According to PBEsol+U, trigonal F6 In1 Mn1 V1 (P312) (ε_[11-20] = -1.2%, uniaxial) has a net magnetization of 0.78 μB per atom.